Computed values

CdI2-type titanium(IV) telluride by r2SCAN, for the best-conducting or the mean polarisation (remark: above a zero of ε1 at 0.51 eV that is too damped to count) -> lowest plasmon energy (best-conducting or mean polarization) 6.21 eV
half-Heusler MgCuSn by r2SCAN, for the best-conducting or the mean polarisation -> lowest plasmon energy (best-conducting or mean polarization) 2.06 eV
CaPdIn (space group Pnma, #62) by r2SCAN+rVV10, for the best-conducting or the mean polarisation (remark: above a zero of ε1 at 6.33 eV that is too damped to count) -> lowest plasmon energy (best-conducting or mean polarization) 10.91 eV
Cu5NiGa2S8 (space group P-42m, #111) by r2SCAN, for the best-conducting or the mean polarisation -> lowest plasmon energy (best-conducting or mean polarization) 1.93 eV
LiWN2 (space group P6_3/mmc, #194) by r2SCAN, for the best-conducting or the mean polarisation -> lowest plasmon energy (best-conducting or mean polarization) 1.35 eV